Computed values

In4AsSb3 (Fmm2) was studied in MACE-MPA-0 (machine-learned potential), where its conventional cell volume equals 1103 Å³, its number of formula units Z equals 4 and its volume per atom equals 34.48 Å³.
Within SG4, BaGaGeF (No. 129) is found to have a conventional cell volume of 170.8 Å³ and a number of formula units Z of 2.
Within GGA-PBEsol, NaCuSe (No. 194) is found to have a conventional cell volume (6 atoms) of 118.8 Å³.
CuCdI3 (No. 162) was studied in r2SCAN+rVV10, where its conventional cell volume equals 324.9 Å³, its number of atoms in the cell equals 10 and its volume per atom equals 32.49 Å³.
YCrCo6 (No. 123) was studied in DFT-LDA (remark: doubtful), where its conventional cell volume equals 90.38 Å³, its number of atoms in the cell equals 8 and its volume per atom equals 11.30 Å³.
Within r2SCAN meta-GGA, Hf2CdN (No. 63) is found to have a conventional cell volume (16 atoms) of 261.9 Å³.
Within r2SCAN+D3(BJ), rutile tungsten dioxide is found to have a conventional cell volume (6 atoms) of 65.57 Å³.
Cd2SPo (I-42d) was studied in GGA-PBEsol, where its conventional cell volume (16 atoms) equals 486.3 Å³.
Within r2SCAN meta-GGA, BaSrYAsO6 (F-43m) is found to have a conventional cell volume (40 atoms) of 535.5 Å³.
AlGeI (No. 63) was studied in r2SCAN+rVV10, where its conventional cell volume equals 362.4 Å³, its number of atoms in the cell equals 12 and its volume per atom equals 30.20 Å³.
pyrite-type RhSe2 (Pa-3) was studied in GGA-PBE, where its conventional cell volume (12 atoms) equals 225.2 Å³ and its volume per atom equals 18.77 Å³.
half-Heusler LiInGe was studied in optB88-vdW, where its conventional cell volume (Z = 4) equals 267.6 Å³.
Within r2SCAN+rVV10, Cr2Ru (No. 164) (remark: doubtful) is found to have a conventional cell volume of 78.28 Å³ and a number of formula units Z of 2.
Within r2SCAN meta-GGA, CdHg2Zn3Te6 (P3m1) is found to have a conventional cell volume (Z = 1) of 382.9 Å³.
Within r2SCAN meta-GGA, Zr2Zn3Al3 (Pmmm) is found to have a conventional cell volume of 133.0 Å³, a number of formula units Z of 1 and a volume per atom of 16.62 Å³.
Within r2SCAN meta-GGA, Rb3GaTe3 (P63/m) is found to have a conventional cell volume (14 atoms) of 699.2 Å³.